the Au-Ag-Zn compound Au$_{6}$Ag$_{2}$Zn$_{3}$ (C2/m) was studied in PET-OMat-S (machine-learned potential), where its unit cell volume equals 375.1 Å³ and its number of formula units Z equals 2.

Within PBEsol, the Co-Ni compound Co$_{2}$Ni$_{13}$ (P$\bar{1}$) is found to have a unit cell volume (Z = 1) of 155.7 Å³ and a volume per atom of 10.38 Å³.

Within MACE-MPA-0 (machine-learned potential), CGeSi$_{3}$ (C2/m) is found to have a unit cell volume of 329.6 Å³ and a number of formula units Z of 4.

In$_{2}$AlPAs$_{2}$ (P3m1) was studied in PBEsol, where its unit cell volume equals 152.3 Å³ and its number of atoms in the cell equals 6.

Within r2SCAN, the zinc tantalum nitride Zn$_{2}$TaN$_{3}$ (C2/m) is found to have a unit cell volume (Z = 4) of 250.8 Å³.

Within r2SCAN, the zirconium tungsten oxide ZrWO$_{5}$ (Pm) is found to have a unit cell volume (Z = 1) of 95.84 Å³.

Within PBEsol, the Zr-Ta-Pd-Zn compound ZrTaPdZn (P4mm) is found to have a unit cell volume (Z = 1) of 67.69 Å³.

Within PBEsol, Mn$_{2}$SeTe (P3m1) (remark: not the ground state) is found to have a unit cell volume (4 atoms) of 109.5 Å³.

HfInS2 (R-3m) was studied in MS1, where its unit cell volume (hexagonal axes, Z = 3) equals 298.0 Å³.

InGaSTe (P3m1) was studied in vdW-DF3-opt1, where its unit cell volume equals 111.2 Å³ and its number of atoms in the cell equals 4.

the lithium yttrium palladium germanide LiYPdGe (F$\bar{4}$3m) was studied in SevenNet-0 (machine-learned potential), where its unit cell volume equals 280.6 Å³ and its number of formula units Z equals 4.

Within r2SCAN, Ti$_{5}$B$_{3}$Si$_{2}$ (C2/m) is found to have a unit cell volume (20 atoms) of 268.8 Å³.